DFT results

* Mn₄SiO₇TeBr₂ (P2₁/m): r2SCAN+U+rVV10 cell volume (30 atoms) 456.9 Å³